Computed values

Fe6Ge6Yb in P6/mmm, hexagonal | r²SCAN | unscreened Drude plasma energy: 1.70 eV | minimum unscreened plasma energy over polarizations: 1.62 eV | lowest volume plasmon energy Ep: 18.43 eV | αs (opaque sample): 46 % | visible light transmission (VLT) through a 10 nm film: 22 % | hyperbolic bandwidth: 0.00 eV
FeZn4Zr in F-43m, cubic | r²SCAN | unscreened Drude plasma energy: 1.69 eV | lowest volume plasmon energy Ep: 14.59 eV | localized surface plasmon resonance quality factor −ε1/ε2 at 633 nm: 0.03 | αs (opaque sample): 40 % | visible light transmission (VLT) through a 10 nm film: 21 % | mean imaginary part of the interband dielectric function from 800 to 2500 nm: 54
Tb3SiBr3 in I4132 | r2SCAN+rVV10 | unscreened Drude plasma energy: 1.98 eV | lowest volume plasmon energy Ep: 12.19 eV | αs (opaque sample): 65 % | visible light transmission (VLT) through a 10 nm film: 61 % | mean imaginary part of the interband dielectric function from 800 to 2500 nm: 15
NbPd14Zr in P4/mmm, tetragonal | r²SCAN | unscreened Drude plasma energy: 4.03 eV | minimum unscreened plasma energy over polarizations: 3.25 eV | lowest volume plasmon energy Ep: 8.57 eV | localized surface plasmon resonance quality factor −ε1/ε2 at 633 nm: 0.12 | αs (opaque sample): 37 % | visible light transmission (VLT) through a 10 nm film: 15 %
AlAu2Cu in P4/mmm, tetragonal | r²SCAN | unscreened Drude plasma energy: 8.26 eV | minimum unscreened plasma energy over polarizations: 8.00 eV | localized surface plasmon resonance quality factor −ε1/ε2 at 633 nm: 0.77 | αs (opaque sample): 25 % | visible light transmission (VLT) through a 10 nm film: 33 % | hyperbolic bandwidth: 0.00 eV
As4Ca2Cu3 in Ibam, orthorhombic | r²SCAN | unscreened Drude plasma energy: 3.02 eV | minimum unscreened plasma energy over polarizations: 2.94 eV | lowest volume plasmon energy Ep: 15.60 eV | αs (opaque sample): 57 % | visible light transmission (VLT) through a 10 nm film: 33 % | hyperbolic bandwidth: 0.00 eV
AuGaNbTi in Pmmm, orthorhombic | r²SCAN | unscreened Drude plasma energy: 3.52 eV | minimum unscreened plasma energy over polarizations: 3.26 eV | lowest volume plasmon energy Ep: 15.10 eV | localized surface plasmon resonance quality factor −ε1/ε2 at 633 nm: 0.06 | αs (opaque sample): 42 % | visible light transmission (VLT) through a 10 nm film: 29 %
CuGe8Y4 in Pmm2, orthorhombic | r²SCAN | unscreened Drude plasma energy: 4.31 eV | minimum unscreened plasma energy over polarizations: 1.57 eV | lowest volume plasmon energy Ep: 15.50 eV | localized surface plasmon resonance quality factor −ε1/ε2 at 633 nm: 0.08 | αs (opaque sample): 42 % | visible light transmission (VLT) through a 10 nm film: 26 %
Ir2WZn2 in Cmmm, orthorhombic | r²SCAN | unscreened Drude plasma energy: 6.16 eV | minimum unscreened plasma energy over polarizations: 5.35 eV | lowest volume plasmon energy Ep: 14.15 eV | localized surface plasmon resonance quality factor −ε1/ε2 at 633 nm: 0.03 | αs (opaque sample): 38 % | visible light transmission (VLT) through a 10 nm film: 17 %
CuGa in C2/m, monoclinic | r²SCAN | unscreened Drude plasma energy: 6.99 eV | minimum unscreened plasma energy over polarizations: 6.25 eV | lowest volume plasmon energy Ep: 14.70 eV | localized surface plasmon resonance quality factor −ε1/ε2 at 633 nm: 0.33 | αs (opaque sample): 27 % | visible light transmission (VLT) through a 10 nm film: 14 %
Al3CuPd2Y3 in P-62m, hexagonal | r²SCAN | unscreened Drude plasma energy: 4.02 eV | minimum unscreened plasma energy over polarizations: 3.62 eV | lowest volume plasmon energy Ep: 13.70 eV | localized surface plasmon resonance quality factor −ε1/ε2 at 633 nm: 0.15 | αs (opaque sample): 41 % | visible light transmission (VLT) through a 10 nm film: 26 %
Pd2ThY in Amm2, orthorhombic | r²SCAN | unscreened Drude plasma energy: 4.09 eV | minimum unscreened plasma energy over polarizations: 3.68 eV | lowest volume plasmon energy Ep: 12.14 eV | localized surface plasmon resonance quality factor −ε1/ε2 at 633 nm: 0.01 | αs (opaque sample): 43 % | visible light transmission (VLT) through a 10 nm film: 31 %
Ge2Mn3Sc in P6_3/mmc, hexagonal | r²SCAN | unscreened Drude plasma energy: 3.02 eV | minimum unscreened plasma energy over polarizations: 2.86 eV | lowest volume plasmon energy Ep: 16.00 eV | αs (opaque sample): 50 % | visible light transmission (VLT) through a 10 nm film: 28 % | hyperbolic bandwidth: 0.00 eV
InPt9Zn2 in P4/mmm, tetragonal | r²SCAN | unscreened Drude plasma energy: 5.41 eV | minimum unscreened plasma energy over polarizations: 4.86 eV | lowest volume plasmon energy Ep: 23.58 eV | αs (opaque sample): 34 % | visible light transmission (VLT) through a 10 nm film: 13 % | hyperbolic bandwidth: 0.00 eV
CaHfIr2 in P4/mmm | r²SCAN | unscreened Drude plasma energy: 5.41 eV | minimum unscreened plasma energy over polarizations: 5.03 eV | lowest volume plasmon energy Ep: 12.47 eV | localized surface plasmon resonance quality factor −ε1/ε2 at 633 nm: 0.51 | αs (opaque sample): 39 % | visible light transmission (VLT) through a 10 nm film: 38 %
IrCuAl2 in Cmme | r²SCAN | unscreened Drude plasma energy: 1.95 eV | minimum unscreened plasma energy over polarizations: 1.76 eV | lowest volume plasmon energy Ep: 20.18 eV | interband absorption onset energy: 0.64 eV | αs (opaque sample): 50 % | visible light transmission (VLT) through a 10 nm film: 18 %
ordered SrIn1.5Ga2.5 in P-4m2, tetragonal | r²SCAN | unscreened Drude plasma energy: 4.43 eV | minimum unscreened plasma energy over polarizations: 2.14 eV | lowest volume plasmon energy Ep: 11.94 eV | localized surface plasmon resonance quality factor −ε1/ε2 at 633 nm: 0.10 | αs (opaque sample): 36 % | visible light transmission (VLT) through a 10 nm film: 18 %
CHf3Si in Cmcm, orthorhombic | r²SCAN | unscreened Drude plasma energy: 4.08 eV | minimum unscreened plasma energy over polarizations: 3.25 eV | lowest volume plasmon energy Ep: 19.19 eV | αs (opaque sample): 50 % | visible light transmission (VLT) through a 10 nm film: 31 % | hyperbolic bandwidth: 0.00 eV
Cu2Se4V in P-42m, tetragonal | r2SCAN+rVV10 | unscreened Drude plasma energy: 2.17 eV | minimum unscreened plasma energy over polarizations: 1.92 eV | lowest volume plasmon energy Ep: 0.91 eV | above-plasmon transparency window width: 0.00 eV | αs (opaque sample): 71 % | visible light transmission (VLT) through a 10 nm film: 49 %
As2LaNi in Cmcm, orthorhombic | r²SCAN | unscreened Drude plasma energy: 4.18 eV | minimum unscreened plasma energy over polarizations: 2.03 eV | lowest volume plasmon energy Ep: 15.29 eV | αs (opaque sample): 46 % | visible light transmission (VLT) through a 10 nm film: 27 % | hyperbolic bandwidth: 0.00 eV
Y3Bi2As in P-3m1 | r2SCAN+rVV10 | unscreened Drude plasma energy: 2.36 eV | minimum unscreened plasma energy over polarizations: 2.26 eV | lowest volume plasmon energy Ep: 15.43 eV | αs (opaque sample): 60 % | visible light transmission (VLT) through a 10 nm film: 32 % | hyperbolic bandwidth: 0.00 eV
GePtSi2Sr in I4mm, tetragonal | r²SCAN | unscreened Drude plasma energy: 4.57 eV | minimum unscreened plasma energy over polarizations: 3.85 eV | lowest volume plasmon energy Ep: 15.79 eV | αs (opaque sample): 43 % | visible light transmission (VLT) through a 10 nm film: 33 % | hyperbolic bandwidth: 0.00 eV
ordered Hf0.5Zr0.5Pt3 in P6_3/mmc, hexagonal | r²SCAN | unscreened Drude plasma energy: 2.13 eV | minimum unscreened plasma energy over polarizations: 1.96 eV | lowest volume plasmon energy Ep: 13.23 eV | αs (opaque sample): 45 % | visible light transmission (VLT) through a 10 nm film: 14 % | hyperbolic bandwidth: 0.00 eV
BeSnTh in P6_3/mmc, hexagonal | r²SCAN | unscreened Drude plasma energy: 2.83 eV | minimum unscreened plasma energy over polarizations: 2.71 eV | lowest volume plasmon energy Ep: 14.59 eV | αs (opaque sample): 47 % | visible light transmission (VLT) through a 10 nm film: 29 % | hyperbolic bandwidth: 0.00 eV
As2BaRh in Fmm2, orthorhombic | r²SCAN | unscreened Drude plasma energy: 2.99 eV | minimum unscreened plasma energy over polarizations: 1.08 eV | lowest volume plasmon energy Ep: 11.38 eV | αs (opaque sample): 56 % | visible light transmission (VLT) through a 10 nm film: 39 % | hyperbolic bandwidth: 0.17 eV
Nb2WRh9 in P4/mmm | r²SCAN | unscreened Drude plasma energy: 5.36 eV | minimum unscreened plasma energy over polarizations: 5.19 eV | lowest volume plasmon energy Ep: 9.76 eV | αs (opaque sample): 34 % | visible light transmission (VLT) through a 10 nm film: 7 % | hyperbolic bandwidth: 0.00 eV
MgScSn2 in P4/mmm, tetragonal | r²SCAN | unscreened Drude plasma energy: 6.29 eV | minimum unscreened plasma energy over polarizations: 5.45 eV | lowest volume plasmon energy Ep: 13.68 eV | localized surface plasmon resonance quality factor −ε1/ε2 at 633 nm: 0.56 | αs (opaque sample): 31 % | visible light transmission (VLT) through a 10 nm film: 24 %
In3Pd2 in P-3m1, trigonal | r²SCAN | unscreened Drude plasma energy: 5.81 eV | minimum unscreened plasma energy over polarizations: 4.90 eV | lowest volume plasmon energy Ep: 12.09 eV | localized surface plasmon resonance quality factor −ε1/ε2 at 633 nm: 0.16 | αs (opaque sample): 39 % | visible light transmission (VLT) through a 10 nm film: 23 %
BaSr5Zn6 in Cmmm, orthorhombic | r²SCAN | unscreened Drude plasma energy: 4.09 eV | minimum unscreened plasma energy over polarizations: 4.00 eV | lowest volume plasmon energy Ep: 9.26 eV | localized surface plasmon resonance quality factor −ε1/ε2 at 633 nm: 0.62 | αs (opaque sample): 32 % | visible light transmission (VLT) through a 10 nm film: 39 %
ordered Sr0.5Ca0.5CuGe in P-3m1, trigonal | r²SCAN | unscreened Drude plasma energy: 4.66 eV | minimum unscreened plasma energy over polarizations: 1.62 eV | lowest volume plasmon energy Ep: 3.23 eV | above-plasmon transparency window width: 0.00 eV | localized surface plasmon resonance quality factor −ε1/ε2 at 633 nm: 0.28 | αs (opaque sample): 42 %
MnTi3 in Immm, orthorhombic | r²SCAN | unscreened Drude plasma energy: 3.84 eV | minimum unscreened plasma energy over polarizations: 3.41 eV | lowest volume plasmon energy Ep: 9.58 eV | αs (opaque sample): 43 % | visible light transmission (VLT) through a 10 nm film: 14 % | hyperbolic bandwidth: 0.00 eV
Au2Ca5Ga2 in Cmce, orthorhombic | r²SCAN | unscreened Drude plasma energy: 2.64 eV | minimum unscreened plasma energy over polarizations: 2.49 eV | lowest volume plasmon energy Ep: 3.59 eV | above-plasmon transparency window width: 0.00 eV | localized surface plasmon resonance quality factor −ε1/ε2 at 633 nm: 0.49 | αs (opaque sample): 39 %